Calculated properties

Crystal	Space group	System	Theory	Remark	Result
InBAs2	P3m1	-	PET-OMat-S (machine-learned potential)	-	volume 20.8 Å³ per atom
Mn1 Si2 W1 Y1	I-4m2	-	r2SCAN	-	site moments (Y) -0.11 μB; site moments (W) -0.17 μB; site moments (Mn) 3.11 μB; site moments (Si) -0.04 μB
KBa4Sb3O12	Im-3m	-	r2SCAN	-	mean electron mass 0.43 electron masses
Cmc21 WP2(111) on F-43m BeS(110)	-	-	r²SCAN+rVV10 with HSE06 band edges	this method failed a lab check: a barrier's change between two metals on one substrate	electron barrier 1.52 eV; hole barrier 2.56 eV
Al1 Cu1 P2 Se6	R3	-	r²SCAN+rVV10 and r²SCAN	-	largest longitudinal e 0.10 C/m²; largest longitudinal d 2.1 pC/N; largest shear d 4.6 pC/N; size of hydrostatic d 1.0 pC/N; largest longitudinal g 42.4 mV m/N; largest thickness coupling k2 0.3 %
K3Na2I5	Immm	-	r²SCAN+rVV10	-	mean electron mass 0.32 electron masses
P1 Sn1 Te3	P2<sub>1</sub>/m	-	BEEF-vdW	-	density of states within about 0.4 eV of the Fermi level 0.379 states/eV per atom
FrTiSe2	C2/c	-	r²SCAN+rVV10	-	field gradient Vzz (Se) 3.97 ×10²¹ V/m²; field gradient's asymmetry (Se) 0.81
La5 S6 Y1	C2/m	-	r2SCAN	-	elastic constant (C46) 30.5 GPa
Ba2 Cu4 Zn5	C2/m	(0 0 1) surface plane, thickness t = 6.2 Å	GAM	doubtful: it includes the strain energy of another functional's geometry	surface energy 0.52 J/m²
Ga1 Mg4 Rh2 Si1	P-6m2	-	r2SCAN	-	plasma frequency 5.29 eV; rms Fermi velocity 6.66 ×10⁵ m/s; resistivity times mean free path 13.3 ×10⁻¹⁶ Ω m²; lowest plasma frequency 2.22 eV; highest plasma frequency 6.28 eV; resistivity times mean free path along best axis 9.92 ×10⁻¹⁶ Ω m²
As1 F8 Rb2	C2/m	-	r2SCAN	-	nearest neighbours (As–F) 1.73 Å; nearest neighbours (F–F) 1.97 Å; nearest neighbours (Rb–F) 2.74 Å
As6 O24 Sr1 Zr4	R-3	-	r2SCAN	-	energy above hull 0.0 meV/atom; cohesive energy 5.47 eV/atom; density 3.80 g/cm³
In2 S3	C2/m	-	r2SCAN	-	elastic constant (C46) 6.5 GPa
Ca1 S3 Sn1	Pnma	-	r2SCAN	-	shear modulus 27.5 GPa; Young's modulus 70.6 GPa; Poisson ratio 0.29; density 3.90 g/cm³; hydrostatic bulk modulus 52.6 GPa; universal anisotropy index 1.2
Ga8 In4 Li6 S5 Se12 Zn2	P-3m1	-	r²SCAN+rVV10	-	net moment 0.00 μB per atom
Fe9 Ga1	R-3m	double counting: fixed, bands: pbesol, kelvin: 600	PBEsol+DMFT at 600 K with a fixed double counting	-	magnetic ions' share of the states at the poorer edge of the gap by DMFT, taken as 0 if there is no gap or a wide band sets it 0.00 %; mean lasting moment of the Fe atoms by DMFT 1.79 μB
AcCuGa6	P4/mmm	-	r2SCAN	-	plasma frequency 4.61 eV; rms Fermi velocity 8.53 ×10⁵ m/s; resistivity times mean free path 21.2 ×10⁻¹⁶ Ω m²; lowest plasma frequency 3.61 eV; highest plasma frequency 5.04 eV; resistivity times mean free path along best axis 18.3 ×10⁻¹⁶ Ω m²
S3 Sn1 Sr2	Immm	conduction-band electrons	HSE06 with spin–orbit coupling	-	Seebeck coefficient at 600 K (doping 1e+18 per cm³) -620 μV/K; Seebeck coefficient at 600 K (doping 1e+19 per cm³) -422 μV/K; Seebeck coefficient at 600 K (doping 1e+20 per cm³) -232 μV/K; Seebeck coefficient at 600 K (doping 1e+21 per cm³) -71 μV/K
Cs1 Li1 O3 Sn1	P2<sub>1</sub>/m	-	r2SCAN	-	energy of formation -1.86 eV per atom
Al2 Cu1 La1 Zn1	I-4m2	-	PBEsol	-	lowest optical phonon at the zone centre (negative if imaginary) 44.36 cm⁻¹
Al3 Cu1 Mg2	P6<sub>3</sub>/mmc	-	r2SCAN	-	field gradient Vzz (Mg) -0.33 ×10²¹ V/m²; field gradient's asymmetry (Mg) 0.00; quadrupole coupling size (Mg) 1.60 MHz; highest NQR line (Mg) 0.480 MHz; field gradient Vzz (Cu) -1.51 ×10²¹ V/m²; field gradient's asymmetry (Cu) 0.00
Co1 Mo4 Ti1	C2/m	-	EAM (force field)	-	shear modulus (Hill average) 90.92 GPa; Young's modulus (Hill average) 234.9 GPa; Poisson's ratio (Hill average) 0.292; longitudinal speed of sound in a polycrystal 5.910 km/s; transverse speed of sound in a polycrystal 3.205 km/s; elastic Debye temperature 428.5 K
Ag1 Ca2 Ge3 Pt4	P-4m2	-	r2SCAN	-	electrons per atom (filled shells, Ge 4p) 3.1; band centre from the Fermi level (filled shells, Ge 4p) -3.95 eV